crystal  space group  case  functional  remark  result  experiment
a-Si₄₀N₄₀O₂₀  -  Hᵢ center, mean value for the sites sampled  hybrid DFT (HSE06)  this method missed its lab check in oxides; a learned potential made the glass; only 1 of 12 sites gave a value  +1 → 0 charge transition level above the valence band top, atoms fixed in the relaxed structure of charge state +1 4.59 eV; +1 → 0 charge transition level below the conduction band bottom, atoms fixed in the relaxed structure of charge state +1 0.12 eV  -
a-N₅₇.₁₄Si₄₂.₈₆  -  electrons trapped by the film itself  hybrid DFT (HSE06)  this method failed its lab check in oxides; a learned potential made the glass  standard deviation over sites of the 0/-1 transition level above the valence band edge 0.23 eV; standard deviation over sites of the -1/-2 transition level above the valence band edge 0.29 eV; standard deviation over sites of the 0/-2 transition level above the valence band edge 0.24 eV  -
CaCuSF  P4/nmm, no. 129  -  a thermal average over PBEsol's bands (fitted to HSE06's)  -  electron conductivity effective mass (HSE06) 0.384 m₀  -
Yb₅Au₃  I4/mcm, no. 140  -  DFT (r2SCAN)  -  interband contribution to ε2 at 3 eV 5.6; interband contribution to ε2 at 5 eV 3.3  -
Fe₃Rh₂Ir₃  P4/mmm, no. 123  -  DFT (r2SCAN)  -  bulk modulus K 257 GPa  -
LaScRhSi₂  I4̄m2, no. 119  -  DFT (PBEsol)  -  ΔHf -0.94 eV per atom  -
cubic TaN(100)/hexagonal Zr₂N₂S(0001) Schottky contact, lattice match 2  -  -  r²SCAN+rVV10 with HSE06 band edges  this method failed a lab check: a barrier's change between two metals on one substrate  barrier height ΦBn -0.0934 eV; barrier height ΦBp 1.52 eV  -
a-Al₂O₃/crystalline W₃AlC₄ interface, with 2 interfacial O atoms per nm²  -  -  r²SCAN with HSE06 band edges  a learned potential made the glass; doubtful  barrier height ΦBp 3.653 eV  -
trigonal Se  -  -  DFT (r2SCAN)  signs depend on the cell's orientation  frequency-doubling coefficient d11 187 pm/V  -
CaTi₂SnO₆  Amm2, no. 38  -  DFT (r2SCAN)  signs depend on the cell's orientation  piezoelectric modulus d15 -21.5 pC/N; piezoelectric modulus d24 -32.5 pC/N; piezoelectric modulus d31 4.6 pC/N; piezoelectric modulus d32 0.1 pC/N; piezoelectric modulus d33 -21.9 pC/N  -
NaInTe₂  I4̄2d, no. 122  -  r²SCAN+D3(BJ)  doubtful: it includes the strain energy of another functional's geometry  ΔHf -0.72 eV per atom  -
WTe2  R3m  -  r²SCAN+rVV10  -  cell parameter a 3.549 Å; unit cell dimension c 21.50 Å; calculated density 9.329 g/cm^3; ⟨dNN⟩ 2.726 Å; shortest W–X distance (X any atom) 2.726 Å  WTe2 (Pmn21): density 9.4 g/cm³
L12 Pt₃Al  -  uniaxial strain ∥ [111]: -0.75%  DFT (PBEsol)  -  atomic volume 14.5 Å³/atom  -
In₀.₂₅Ga₀.₇₅As₀.₀₆₂₅Sb₀.₉₃₇₅/GaSb interface, coherently strained to (001)-oriented AlSb  -  -  HSE06 with spin–orbit coupling  -  conduction band offset ΔEc (positive if lower in the first layer) 0.165 eV; valence band offset ΔEv (positive if lower in the second layer) -0.016 eV; computed Eg(first layer) 0.317 eV; computed Eg(second layer) 0.466 eV  -
C₁₂H₁₇N₃O₂S  Pc, no. 7  -  r²SCAN+rVV10  -  density-of-states mass of conduction electrons 3.6 m₀; effective density of states at the conduction band edge at room temperature 1.7e+20 per cm³; energy of the next conduction band above the lowest one 0.08 eV; hole effective mass 11 m₀; valence band DOS mass 12 m₀; hole effective density of states (Nv) at room temperature 1e+21 per cm³  -
MnPd₄  I4/m, no. 87  -  DFT (r2SCAN)  -  bulk modulus K 166 GPa  -
alpha-UO₃  P3̄m1, no. 164  -  DFT (r2SCAN)  -  modulus of elasticity in shear 51 GPa; tensile modulus 141 GPa  -
K2PbUSe4  P2/m  -  r²SCAN+rVV10 shifted to the HSE06 gap  -  refractive index at 589 nm approximately along c* 2.34; 589 nm refractive index along an indicatrix axis inclined at 5° to a 2.63; refractive index along the b axis at 589 nm 2.67  -
La2ZnTiO6  P21/c  Zn on La's site  hybrid DFT (HSE06)  -  E(+1/−1) - E_VBM 0.60 eV; E_CBM - E(+1/−1) 4.09 eV  -
ordered In₀.₅Al₀.₅I₂  P2₁/m, no. 11  -  r²SCAN+rVV10  -  atomic volume 41.1 Å³/atom  -
Y₃Cu₃Ga₈  C2/m, no. 12  -  DFT (r2SCAN)  -  spectral width of the hyperbolic regime 0.00 eV; interband ε2 averaged over 800–2500 nm 44  -
Mg₈Pd₂Zn  C2/m, no. 12  -  DFT (r2SCAN)  -  DOS at the Fermi level 0.31 per eV per atom  -
Ta₂Si/c-BN(001) interface  -  -  DFT (r2SCAN)  -  interfacial energy 4.47 J m-2  -
KH₂PO₃Se  Cm, no. 8  -  DFT (r2SCAN)  -  calculated density 2.783 g/cm^3; ⟨dNN⟩ 1.525 Å; cell parameter a 6.539 Å; b-axis lattice constant 6.362 Å; unit cell dimension c 6.054 Å; lattice angle β of the conventional cell 109.4 deg  -
KLiThTe3  Cmcm  -  r²SCAN+rVV10  -  ΔHf -1.39 eV per atom  -
CeHg₂In₃Cl₆  C2/m, no. 12  -  r²SCAN+U  -  magnetic moment 0.08 Bohr magnetons per atom  -
Sr₃Rh₂  Cmmm, no. 65  -  DFT (r2SCAN)  -  ΔHf -0.19 eV per atom  -
Heusler HfPd₂Sn  Fm3̄m, no. 225  -1.6% equibiaxial strain in (001)  hybrid DFT (HSE06)  -  computed bandgap 0.00 eV  -
Y₄PS₃  Cmmm, no. 65  -  DFT (r2SCAN)  -  EFG Vzz (P) -0.39 ×10²¹ V/m²; quadrupole asymmetry parameter for phosphorus 0.19  -
Zr6CuC4  Cmcm  -  DFT (r2SCAN)  -  avg. Bader vol. (Zr) 13.6 Å³; avg. Bader vol. (Cu) 23.2 Å³; avg. Bader vol. (C) 15.0 Å³  -
BaCuSn₂  Cmcm, no. 63  -  DFT (r2SCAN)  -  avg. Bader vol. (Ba) 29.1 Å³; avg. Bader vol. (Cu) 17.9 Å³; avg. Bader vol. (Sn) 30.9 Å³  -
ordered Mg₀.₅Cd₀.₅Sc  P4/mmm, no. 123  with the lattice vectors of MgSc₂In  DFT (r2SCAN)  -  density of states within about 0.2 eV of the Fermi energy 0.911 states/eV per atom; Fermi velocity averaged over the Fermi surface 3.535 10⁵ m/s; unscreened plasma energy averaged over polarisation directions 4.216 eV; ħω_p,ab 4.294 eV; c-axis Drude plasma frequency 4.056 eV; ⟨ρλ⟩ (orientational average) 13.01 10⁻¹⁶ Ω m²  -